Hf2CTe (P63/mmc) was studied in r²SCAN, where its ωp equals 3.44 eV, its Fermi velocity vF (rms) equals 6.77 ×10⁵ m/s, its ρ0 × λ equals 28.8 ×10⁻¹⁶ Ω m², its smallest principal plasma frequency equals 2.84 eV, its maximum plasma frequency equals 3.71 eV and its ρ0λ along the best axis equals 24.4 ×10⁻¹⁶ Ω m².